DFT results

We ran DFT (r2SCAN) on MgRuRhSi (F-43m, cubic) and found that its cell volume V is 209.6 Å³ and its number of formula units Z is 4.
We ran PET-OMAD-S (machine-learned potential) on antiperovskite La3InO and found that its unit cell volume is 128.3 Å³, its number of atoms in the cell is 5 and its volume per atom is 25.67 Å³.